ZnSiSb2 (P3m1) | PET-OMat-S (machine-learned potential) | cell volume V (4 atoms): 114.9 Å³
BSi2As (I-42d) | PBEsol | cell volume V: 258.9 Å³ | number of formula units Z: 4